First-principles data

At the DFT-PBEsol level, Er2PdAg [#123] shows a N(E) within ~0.2 eV of EF of 3.669 states/eV per atom, a Fermi-surface average of vF of 0.998 10⁵ m/s, an electron spin polarization in an energy window around EF of -82.51 % and a largest atomic spin magnetic moment of 2.504 Bohr magnetons.
At the DFT-HSE06 level, a random mixed crystal of Sr0.875Ca0.125V4O9 [#85] shows a calculated E_gap of 3.99 eV.
According to DFT-r2SCAN, Fe2VTe4 [C2/m] has a volume dependence of the magnetic moment, ∂ln m/∂ln V of 0.19.
At the DFT-r2SCAN level, RbErO2 [#166] shows a specific heat at constant volume at 298 K of 0.305 kJ/(kg K).
At the r2SCAN+rVV10 with HSE06 band edges level, the P-6c2 BaTiSi3O9(0001)/F-43m ZnSe(111)A heterointerface shows a valence band step from ZnSe to BaTiSi3O9 of -2.31 eV and a conduction band step from ZnSe to BaTiSi3O9 of 0.414 eV.
According to DFT-r2SCAN, BaCuP2O7 [#2] has an ω_max of 1245 cm^-1, a maximum longitudinal phonon frequency at the Gamma point of 1245 cm^-1, a first moment of the normalized phonon density of states of 468 cm^-1, a Debye temperature from the mean lattice vibrational frequency of 897 K, a largest phonon band gap of 137 cm^-1 and a zero-point energy (ZPE) of 87.0 meV per atom.
At the r2SCAN+U level, Zn2CrSbO6 [#11] shows an electron effective mass along a direction 9° from [101] of 0.32 mₑ, an electron effective mass along a direction 10° from [10−1] of 0.36 mₑ and a conduction-band effective mass along b of 0.42 mₑ.
According to r2SCAN+U and HSE06, Sr2Mn(BO3)2 [#12] has an ε_inf of 3.10, an ε_ionic of 8.06, a refractive index of 1.76, a birefringence of 0.080, a sub-bandgap reflectance of 0.076 and an electronic polarizability αe of 12.8 Å³ per formula unit.
At the r2SCAN+U level, Sr2MnCrCmO7 [#107] shows a total magnetization of 7.58 μB per formula unit, a magnetisation μ0M of 0.60 T and a spin polarisation P(EF) of -61 %.
At the DFT-r2SCAN level, Sc4PdZn2Ga [#166] shows an unscreened Drude plasma energy of 3.85 eV, an energy of the lowest-lying plasmon of 13.63 eV, a solar absorptance αs (opaque) of 47 %, a visible light transmittance of a 10 nm film of 34 %, a spectral extent of optical hyperbolicity of 0.00 eV and a mean ε2 over 800–2500 nm (interband only, no Drude term) of 24.
At the r2SCAN+rVV10 with HSE06 band edges level, the P4/nmm SmSF(001)/P-4m2 InGaAs2(001) [zincblende (100)] heterointerface (remark: 4f levels left out) shows a valence band step from InGaAs2 to SmSF of -2.09 eV and a conduction band step from InGaAs2 to SmSF of -0.61 eV.
At the DFT-r2SCAN level, Cu3VSeS3 [#160] (at 300 K) shows a phononic part of the thermal conductivity of 9.0 W/(m·K), an isotope-pure lattice thermal conductivity (LTC) of 9.2 W/(m·K), a κ_lat (grain size 100 nm) of 4.0 W/(m·K), a lattice thermal diffusivity of 4.9 mm²/s, a ρc_v of 1.86 MJ/(m³ K) and a heat-capacity-weighted phonon–phonon linewidth in per cent of frequency of 1.5.
According to DFT-HSE06, LiIn2GaF6 [#225] has a calculated E_gap of 3.80 eV.
At the DFT-r2SCAN level, YPd9Al2 [P4/mmm] shows an imaginary part of the dielectric constant due to interband transitions at 0.5 eV of 59, an imaginary part of the dielectric constant due to interband transitions at 0.75 eV of 44, an imaginary part of the dielectric constant due to interband transitions at 1 eV of 36, an imaginary part of the dielectric constant due to interband transitions at 1.25 eV of 24, an imaginary part of the dielectric constant due to interband transitions at 1.5 eV of 24 and an imaginary part of the dielectric constant due to interband transitions at 2 eV of 23.
According to DFT-r2SCAN, Mg2ZnO3 [#71] has an E_form of -2.10 eV atom⁻¹.
At the DFT-HSE06 level, Ag2CdSnTe4 [I-4] shows a calculated minimum direct band gap of 0.77 eV.
According to DFT-r2SCAN, ordered Mg0.5Cd0.25Zn0.25S [#121] has a principal component of the electric field gradient at the zinc site of -0.59 ×10²¹ V/m², an asymmetry parameter of the electric field gradient at Zn of 0.00, a modulus of the zinc nuclear quadrupole coupling e²Qq/h of 1.73 MHz, a frequency of the uppermost Zn NQR line of 0.518 MHz, a principal component of the electric field gradient at the sulfur site of 3.61 ×10²¹ V/m² and an asymmetry parameter of the electric field gradient at S of 0.98.
According to r2SCAN+rVV10, Ba2CeCu2Se5 [C2/m] has a shortest Cu–Se bond length of 2.43 angstrom, a shortest Ce–Se bond length of 2.83 angstrom and a shortest Ba–Se bond length of 3.18 angstrom.
At the DFT-r2SCAN level, Cm2S3 [Pnma] shows a mean net Bader charge per curium atom of 1.85 e and a Bader partial charge averaged over S sites of -1.23 e.
According to DFT-r2SCAN, Sr3Rh2Ga2 [#57] has a shortest Rh–Ga bond length of 2.56 angstrom, a shortest Sr–Rh bond length of 3.04 angstrom and a shortest Sr–Ga bond length of 3.05 angstrom.
At the DFT-r2SCAN level, the (100) surface of Bi2B8O15 [P-1] (ending in BiB2O7 over BO, from the bulk band edges) shows a surface ionization potential of 7.12 eV.
At the r2SCAN+rVV10 with HSE06 band edges level, the Fm-3m KBr(100)/Fm-3m CaO(100) heterointerface shows a valence band step from CaO to KBr of -1.13 eV and a conduction band step from CaO to KBr of -0.927 eV.
According to DFT-r2SCAN, β-magnesium sulfate has a Pugh's ductility index (B/G) of 1.55, a vl of 6.98 km s⁻¹, a shear sound velocity of 4.11 km s⁻¹, a vm of 4.56 km s⁻¹, a Debye temperature TD of 603 K and a minimum phonon thermal conductivity of 1.7 W/(m·K).
At the DFT (LDA) level, InAuNiSn [P3m1] shows a volume of 18.7 A^3/atom.